Simulation summary

Calculations on Ti2CAs (R3m, rhombohedral) with r²SCAN yield an absorption cross section per unit volume of a small sphere in water from 400 to 700 nm of 13 μm²/μm³ and an absorption cross section per unit volume of a small sphere in water from 700 to 1350 nm of 5.6 μm²/μm³.
With r²SCAN, we obtain for Co2CaSi2N (I4/mmm, tetragonal) an absorption cross section per unit volume of a small sphere in water from 400 to 700 nm of 17 μm²/μm³ and an absorption cross section per unit volume of a small sphere in water from 700 to 1350 nm of 8.6 μm²/μm³.
Calculations on AlHf3N (Cmcm, orthorhombic) with r²SCAN yield an absorption cross section per unit volume of a small sphere in water from 400 to 700 nm of 16 μm²/μm³ and an absorption cross section per unit volume of a small sphere in water from 700 to 1350 nm of 6.6 μm²/μm³.
Calculations on Pd2BaGeSe4 (I-42m, tetragonal) with r2SCAN+rVV10 yield an absorption cross section per unit volume of a small sphere in water from 400 to 700 nm of 16 μm²/μm³ and an absorption cross section per unit volume of a small sphere in water from 700 to 1350 nm of 7.3 μm²/μm³.
With r²SCAN, we obtain for Ga2InGe (R-3m, rhombohedral) an absorption cross section per unit volume of a small sphere in water from 400 to 700 nm of 5.1 μm²/μm³ and an absorption cross section per unit volume of a small sphere in water from 700 to 1350 nm of 1.8 μm²/μm³.
Calculations on In3NiSr3Ge2 (P-62m, hexagonal) with r²SCAN yield an absorption cross section per unit volume of a small sphere in water from 400 to 700 nm of 16 μm²/μm³ and an absorption cross section per unit volume of a small sphere in water from 700 to 1350 nm of 4.4 μm²/μm³.
With r²SCAN, we obtain for La3Pd7B2 (R-3m) an absorption cross section per unit volume of a small sphere in water from 400 to 700 nm of 15 μm²/μm³ and an absorption cross section per unit volume of a small sphere in water from 700 to 1350 nm of 5.3 μm²/μm³.
With r²SCAN, we obtain for Y6CO2N3 (C2/m, monoclinic) an absorption cross section per unit volume of a small sphere in water from 400 to 700 nm of 12 μm²/μm³ and an absorption cross section per unit volume of a small sphere in water from 700 to 1350 nm of 22 μm²/μm³.